Simulation summary

crystal, symmetry, functional, result
trigonal Fe₂Ni₇, "P-31m, #162", MACE-MPA-0 (machine-learned potential), unit cell volume (Z = 1) 100.6 Å³
monoclinic Cs₃PO₄ (cesium orthophosphate), "Cm, #8", DFT-PBEsol, unit cell volume (16 atoms) 349.4 Å³
hexagonal LaTiO₃ (lanthanum titanium trioxide), "P6₃/mmc, #194", DFT-PBEsol, unit cell volume 139.6 Å³; number of formula units Z 2
fcc Ca, Fm-3m, DFT-PBEsol, volume of the unit cell (4 atoms) 162.4 Å³; volume per atom 40.60 Å³